{"formula": "Ti3Sn", "sg": "Pm-3m", "case": "+1% uniaxial strain along [111]", "xc": "vdW-DF-cx", "min. optical phonon freq. at Γ (imag. as negative) [cm^-1]": 161.5}
{"formula": "AcAgCaTe3", "sg": "#11", "case": "lanthanum at the calcium position (LaCa), in the growth regime where the defect forms most readily", "xc": "r2SCAN+rVV10 with HSE06 band edges", "defect formation energy E^f for a mid-gap Fermi level [eV]": 0.04}